When ScAlCO (P63mc) (at 600 K) is calculated with DFT-r2SCAN, the wavenumber below which modes carry 50% of the heat in a polycrystal with 100 nm grains is 173 cm-1 and the wavenumber below which modes carry 90% of the heat in a polycrystal with 100 nm grains is 365 cm-1.

When BaCuAlSi₂ (I4̄m2, No. 119) is calculated with DFT-r2SCAN, the atomic volume is 19.9 Å³ per atom.

When electrons in the conduction band of In(NO₃)₃ (indium nitrate) (Cc, No. 9) is calculated with r2SCAN with spin–orbit coupling (remark: The electrons are so heavy that they may hop rather than move in bands, which the calculation assumes), the Seebeck coefficient S at T = 600 K and doping concentration 1e+18 cm⁻³ is -782 μV K⁻¹, the Seebeck coefficient S at T = 600 K and doping concentration 1e+19 cm⁻³ is -583 μV K⁻¹, the Seebeck coefficient S at T = 600 K and doping concentration 1e+20 cm⁻³ is -384 μV K⁻¹ and the Seebeck coefficient S at T = 600 K and doping concentration 1e+21 cm⁻³ is -182 μV K⁻¹.

We ran r2SCAN-L on HfFeIr₂Co₂Ga₂ (P4̄m2, No. 115) and found that its total magnetic moment per atom is 0.51 μB/atom.

When Nd₃MnGaS₇ (P6₃, No. 173) is calculated with DFT-r2SCAN, the 3p-projected electron count per S site in the occupied bands is 4.7 and the occupied S 3p band center relative to the valence band maximum is -2.63 eV.

When YbIn₂Se₄ (Cccm, No. 66) (calculated at 300 K) is calculated with r2SCAN+rVV10, the κ_lat is 0.88 W/mK, the κ_L (isotopically pure) is 0.88 W/mK, the phonon thermal conductivity for a grain size of 100 nm is 0.71 W/mK, the lattice thermal diffusivity α_L is 0.59 mm²/s, the heat capacity at constant volume (C_v) is 1.50 MJ/(m³ K) and the mode-heat-capacity-weighted average anharmonic linewidth as a percentage of frequency is 4.0.

We ran DFT-r2SCAN on IrPt5 (Cmmm) and found that its DOS at E_F with SOC is 1.52 per eV per atom and its atomisation energy per atom including spin-orbit effects is 5.30 eV atom⁻¹.

When AuGaGeSe₄ (I4̄, No. 82) is calculated with DFT-HSE06, the calculated band-gap energy is 1.65 eV.

When a (0001) slab of PdAlTe₂ (R3̄m, No. 166) is calculated with r2SCAN+rVV10, the specific surface energy is 0.14 J/m2.

When Ba2Mn3(SeO3)6 (P21/c) is calculated with r2SCAN+U, the hole effective mass along [010] is 14 m₀.

We ran DFT-PBEsol on InNi₇O₁₂ (Im3̄, No. 204) (remark: doubtful) and found that its formation energy per atom is -0.90 eV atom⁻¹.

When Y₃NiRu (Pmmn, No. 59) is calculated with DFT-r2SCAN, the ε_2 at 0.5 eV excluding the intraband (Drude) term is 43, the ε_2 at 0.75 eV excluding the intraband (Drude) term is 38, the ε_2 at 1 eV excluding the intraband (Drude) term is 36, the ε_2 at 1.25 eV excluding the intraband (Drude) term is 31, the ε_2 at 1.5 eV excluding the intraband (Drude) term is 27 and the ε_2 at 2 eV excluding the intraband (Drude) term is 21.